Calculated properties

IrHo in Pm-3m
functional: r2SCAN
reflectance at a wavelength of 450 nm: 29 %
reflectance at a wavelength of 550 nm: 59 %
reflectance at a wavelength of 633 nm: 67 %
reflectance at a wavelength of 650 nm: 68 %

La4NiAg3 in P4/mmm
functional: r2SCAN
reflectance at a wavelength of 450 nm: 44 %
reflectance at a wavelength of 550 nm: 53 %
reflectance at a wavelength of 633 nm: 51 %
reflectance at a wavelength of 650 nm: 52 %